When HfIr5Sc4 [P4/mmm] is calculated with DFT-r2SCAN, the states at Fermi level with spin-orbit coupling is 0.28 per eV per atom and the cohesive energy with spin-orbit coupling is 6.48 eV/atom. When mcbirneyite (copper(II) orthovanadate) is calculated with DFT-r2SCAN, the electron mass (at 45° from b) is 7.0 m_e, the electron mass (at 18° from the normal to the ac plane) is 10 m_e and the electron mass (at 42° from the normal to the ab plane) is 28 m_e. We ran DFT-r2SCAN on Ga3RhSc [Pm-3m] and found that its bulk modulus is 125 GPa. We ran r2SCAN+rVV10 on CdZn2Se3 [Cc] and found that its percent change of axes for 1 percent of volume (a) is 0.34, its percent change of axes for 1 percent of volume (b) is 0.32 and its percent change of axes for 1 percent of volume (c) is 0.35. When W2Ir3Zn [P4/mmm] is calculated with optPBE-vdW (remark: doubtful), the density of states within about 0.4 eV of the Fermi level is 0.471 states/eV per atom. We ran DFT-r2SCAN on Al2MgPd2 [P4/mbm] and found that its colour CIELAB (L*) is 79, its colour CIELAB (a*) is -1, its colour CIELAB (b*) is 0.00 and its colour CIELAB (C*) is 1. We ran PET-OMat-S (machine-learned potential) on cobalt digermanide [Pnnm] (in the IrGe2 lattice) and found that its lowest optical phonon at the zone centre (negative if imaginary) is 40.31 cm⁻¹. When UTcC2 [Pnma] is calculated with DFT-r2SCAN, the nearest neighbours (Tc–C) is 2.11 Å and the nearest neighbours (U–C) is 2.38 Å. When Ga3HfIr4Y2 [P-4m2] is calculated with DFT-r2SCAN, the field gradient Vzz (Y) is 0.84 ×10²¹ V/m² and the field gradient's asymmetry (Hf) is 0.00. When cadmium indium selenide [I-42m] is calculated with r2SCAN+rVV10 shifted to the HSE06 gap, the refractive index at 589 nm (across c) is 2.85 and the refractive index at 589 nm (along c) is 2.93. When Br2CdCl2Tl2 [Ama2] is calculated with r2SCAN+rVV10, the energy above hull is 49 meV/atom, the cohesive energy is 2.79 eV/atom, the density is 5.74 g/cm³ and the formation energy with spin-orbit coupling is -1.076 eV/atom. We ran DFT-PBEsol on epsilon-Cu3Sn [Pmmn] (-3.6% (010) biaxial strain, out-of-plane dimension fixed) and found that its density of states within about 0.2 eV of the Fermi level is 0.246 states/eV per atom, its energy relative to the unstrained cell is 36.58 meV/atom and its mean in-plane stress, positive in tension is -13.06 GPa. When a neutral vacancy on the Pt sublattice in Cu5Pt3 [R-3m] (32-atom host supercell) is calculated with DFT-HSE06, the density of states within about 0.4 eV of the Fermi level is 0.360 states/eV per atom. When C2H4F7OSb [P21/c] is calculated with r2SCAN+rVV10, the nearest neighbours (H–C) is 1.08 Å, the nearest neighbours (C–O) is 1.23 Å, the nearest neighbours (C–F) is 1.28 Å and the nearest neighbours (Sb–F) is 1.88 Å. We ran DFT-r2SCAN on Ba3Ga8Sn3 [C2/m] and found that its states at the Fermi level is 0.33 per eV per atom. When O6SnV2 [P-31m] is calculated with DFT-r2SCAN, the net magnetic moment is 0.22 μB per atom. We ran r2SCAN with HSE06 band edges on Li substituting for Cd in B1 cadmium sulphide and found that its transition level above valence band (+1/-1) is 0.25 eV and its transition level below conduction band (+1/-1) is 0.98 eV. We ran r2SCAN+rVV10 on Br6LiNa2Sn [R3] and found that its distance to the next valence band of its spin is 1.67 eV. When MnO2Se2Sr2Zn [Cm] (in the Sr2MnZnO2S2 lattice) is calculated with DFT-HSE06, the highest zone-centre vibration of the computed cell is 642.1 cm⁻¹ and the largest spin moment on one atom is 3.981 μB. When Ga4Sc5 [C2/m] is calculated with DFT-PBEsol, the lowest optical phonon at the zone centre (negative if imaginary) is 81.26 cm⁻¹. When Ag3GeS4 [I-42m] is calculated with DFT-r2SCAN, the permittivity at 633 nm (ε1) is 3.7 and the permittivity at 633 nm (ε2) is 0.70. When Ga3RuSr2 [P63/mmc] is calculated with DFT-r2SCAN, the states at the Fermi level is 0.54 per eV per atom. When CaIrY [C2/m] is calculated with DFT-r2SCAN, the permittivity at 633 nm (ε1) is 0.36 and the permittivity at 633 nm (ε2) is 16. When Br2Cl4Cs2Hf [I4/mmm] is calculated with DFT-PBEsol, the mean electronic relative permittivity is 3.161, the long-wavelength refractive index (mean over directions) is 1.778 and the birefringence (extraordinary less ordinary index) is 0.035.